{"formula": "PdSnF6", "sg": "R-3", "xc": "HSE06", "volume of the unit cell (hexagonal axes, 24 atoms) [Å³]": 372.7, "volume per atom [Å³]": 15.53}
{"formula": "ZrVC2", "sg": "R-3m, rhombohedral", "xc": "r2SCAN", "conventional cell volume (hexagonal axes) [Å³]": 130.7, "number of atoms in the cell": 12, "volume per atom [Å³]": 10.89}
{"formula": "MgFeCr4O8", "sg": "Imm2", "xc": "PBE+U", "unit cell volume (Z = 2) [Å³]": 307.4}
{"formula": "HfTiSe4", "sg": "P-4m2, tetragonal", "xc": "PET-OMat-S (machine-learned potential)", "unit-cell volume [Å³]": 138.0, "number of formula units Z": 1}
{"formula": "HgZn6S7", "sg": "R3m, rhombohedral", "xc": "PET-OMat-S (machine-learned potential)", "unit cell volume (hexagonal axes) [Å³]": 884.9, "number of formula units Z": 3}
{"formula": "MoSi2-type Ti2Pd", "sg": "I4/mmm", "xc": "r2SCAN", "cell volume V [Å³]": 95.58, "number of atoms in the cell": 6}
{"formula": "TaCuZn2", "sg": "P4mm, tetragonal", "xc": "PET-OMat-S (machine-learned potential)", "cell volume V [Å³]": 58.83, "number of formula units Z": 1}
{"formula": "CsKRbLaI6", "sg": "R3", "xc": "PBEsol", "conventional cell volume (hexagonal axes) [Å³]": 1574, "number of formula units Z": 3, "volume per atom [Å³]": 52.48}
{"formula": "SnGeSi4", "sg": "C2221, orthorhombic", "xc": "GFN1-xTB (tight binding)", "unit cell volume [Å³]": 569.3, "number of atoms in the cell": 24}
{"formula": "Si7AsH7", "sg": "Pm, monoclinic", "xc": "r2SCAN+rVV10", "unit-cell volume [Å³]": 222.4, "number of formula units Z": 1}
{"formula": "Hf2ZrTi2N5", "sg": "I4/mmm, tetragonal", "xc": "PET-OMat-S (machine-learned potential)", "conventional cell volume [Å³]": 221.1, "number of atoms in the cell": 20, "volume per atom [Å³]": 11.06}
{"formula": "Sn2SBrCl", "sg": "P2/c, monoclinic", "xc": "r2SCAN+rVV10", "conventional cell volume (10 atoms) [Å³]": 299.1}
{"formula": "Sb3AsI12Br8Cl24", "sg": "P-1, triclinic", "xc": "rev-vdW-DF2", "volume of the conventional unit cell (48 atoms) [Å³]": 1564}
{"formula": "Sc5Ga3", "sg": "Cmcm, orthorhombic", "xc": "r2SCAN", "volume of the conventional unit cell [Å³]": 655.7, "number of atoms in the cell": 32}
{"formula": "MgCd2Se3", "sg": "P3m1, trigonal", "xc": "LDA", "volume of the unit cell [Å³]": 158.5, "number of formula units Z": 1, "volume per atom [Å³]": 26.41}
{"formula": "antifluorite rubidium telluride", "xc": "PBEsol", "volume of the unit cell (Z = 4) [Å³]": 601.1, "volume per atom [Å³]": 50.09}
{"formula": "Y8As3Se5", "sg": "R-3m, rhombohedral", "xc": "r2SCAN", "volume of the conventional unit cell (hexagonal axes, Z = 3) [Å³]": 1165, "volume per atom [Å³]": 24.27}
{"formula": "alpha-tin", "sg": "Fd-3m, cubic", "xc": "PBE", "cell volume (8 atoms) [Å³]": 292.1}
{"formula": "BaSc2Sn3", "sg": "P6/mmm, hexagonal", "xc": "r2SCAN", "unit cell volume [Å³]": 517.0, "number of formula units Z": 3, "volume per atom [Å³]": 28.72}
{"formula": "zinc-blende GaSb", "sg": "F-43m", "xc": "LAK", "cell volume V [Å³]": 245.0, "number of formula units Z": 4}
{"formula": "CdPbSSe", "sg": "R3m, rhombohedral", "xc": "PBEsol", "unit-cell volume (hexagonal axes) [Å³]": 737.3, "number of atoms in the cell": 24}
{"formula": "TaNbW2C2", "sg": "Pm, monoclinic", "xc": "r2SCAN", "unit-cell volume [Å³]": 78.82, "number of formula units Z": 1}
{"formula": "ZrI3 (zirconium triiodide)", "sg": "Cmcm, orthorhombic", "xc": "r2SCAN+D4", "unit cell volume (Z = 8) [Å³]": 1244}
{"formula": "YAlO3 (yttrium orthoaluminate)", "sg": "Pnma, orthorhombic", "xc": "SevenNet-l3i5 (machine-learned potential)", "unit cell volume [Å³]": 209.8, "number of atoms in the cell": 20}